Simulation summary

formula & symmetry & case & theory & result \\
\hline
Ti2ZnGa & P4/mmm & - & PET-MAD-S 1.6 (machine-learned potential) & lowest optical phonon at the zone centre (negative if imaginary) 157.8 cm⁻¹ \\
Ba$_{2}$Zn$_{2}$SiGe & P-6m2, hexagonal & keeping the Ba$_{2}$Zn$_{2}$SiSn lattice & r2SCAN meta-GGA & lowest optical phonon at the zone centre (negative if imaginary) 59.79 cm⁻¹ \\
In$_{7}$Sn$_{2}$ intermetallic & P-31m, trigonal & +0.8% biaxial strain parallel to (11-20) & r2SCAN meta-GGA & lowest optical phonon at the zone centre (negative if imaginary) 27.70 cm⁻¹ \\
Hg$_{2}$SnSiAs$_{4}$ & I-4, tetragonal & +1% biaxial strain parallel to (001) & SG4 & lowest optical phonon at the zone centre (negative if imaginary) 19.53 cm⁻¹ \\
silver cadmium lead telluride Ag$_{2}$CdPbTe$_{4}$ & I-42m, tetragonal & - & PET-OMat-S (machine-learned potential) & lowest optical phonon at the zone centre (negative if imaginary) 27.88 cm⁻¹ \\
calcium iron platinum silicide CaFePtSi$_{2}$ & I-4m2, tetragonal & - & MACE-MPA-0 (machine-learned potential) & lowest optical phonon at the zone centre (negative if imaginary) 138.0 cm⁻¹ \\
Ni$_{2}$Si (dinickel silicide) & P-62m, hexagonal & - & PET-OMat-S (machine-learned potential) & lowest optical phonon at the zone centre (negative if imaginary) 151.3 cm⁻¹ \\
Pb$_{4}$SnS$_{3}$Se$_{2}$ & Imm2, orthorhombic & -3% biaxial strain parallel to (100) & SevenNet-l3i5 (machine-learned potential) & lowest optical phonon at the zone centre (negative if imaginary) -98.65 cm⁻¹ \\
hexagonal cadmium sulfide & - & uniaxially strained by +1% along [0001] & GGA-PBEsol & lowest optical phonon at the zone centre (negative if imaginary) 42.39 cm⁻¹ \\
CaZrO$_{3}$ (calcium zirconate) & R-3c, rhombohedral & - & rigid-ion Morse (force field) & lowest optical phonon at the zone centre (negative if imaginary) -102.5 cm⁻¹ \\
Zr$_{3}$Co intermetallic & Cmcm, orthorhombic & - & r2SCAN meta-GGA & lowest optical phonon at the zone centre (negative if imaginary) 67.22 cm⁻¹ \\
Pb$_{2}$SeTe & R-3m, rhombohedral & - & r2SCAN meta-GGA & lowest optical phonon at the zone centre (negative if imaginary) 14.38 cm⁻¹ \\
In3Ga3P4Sb2 & P3m1 & +1.5% shear strain between [11-20] and [1-100] & r2SCAN meta-GGA & lowest optical phonon at the zone centre (negative if imaginary) 27.75 cm⁻¹ \\
TeO3 & P6322 & - & GGA-PBEsol & lowest optical phonon at the zone centre (negative if imaginary) 185.5 cm⁻¹; mean lattice thermal conductivity at 300 K 33.60 W/(m K); lattice thermal conductivity across the c axis at 300 K 23.74 W/(m K); lattice thermal conductivity along the c axis at 300 K 53.33 W/(m K); mean lattice thermal conductivity at 300 K with a single isotope of each element 34.80 W/(m K) \\
Ti4InGa & C2/m & - & HSE06 hybrid DFT & lowest optical phonon at the zone centre (negative if imaginary) 89.07 cm⁻¹ \\
rubidium chloride RbCl$_{3}$ & R-3m, rhombohedral & - & GGA-PBEsol & lowest optical phonon at the zone centre (negative if imaginary) 50.67 cm⁻¹; mean electronic relative permittivity 2.487; long-wavelength refractive index (mean over directions) 1.577; birefringence (extraordinary less ordinary index) 0.534 \\